{"compound": "Li₄CrF₇", "space_group": "F4̄3m", "method": "PBEsol+DMFT at 600 K", "smaller of the magnetic-ion shares of the valence and conduction band edge states in DMFT, taken as 0 when no gap exists or a wide band sets it [%]": 90, "site-averaged persistent magnetic moment μ_Cr in DMFT [Bohr magnetons]": 2.9}
{"compound": "LiTl₂IrCl₆", "space_group": "P3̄m1", "method": "HSE", "computed lowest direct bandgap [eV]": 3.38}
{"compound": "BaCrF₄", "space_group": "I4/mcm", "method": "r2SCAN+U", "mass per unit volume [g/cm3]": 4.34, "E_hull (compound itself excluded from the hull) [meV/atom]": 50}
{"compound": "Pt₁₃In₉", "space_group": "C2/m", "method": "r2SCAN, from the optical spectrum", "ωp,intra [eV]": 3.46}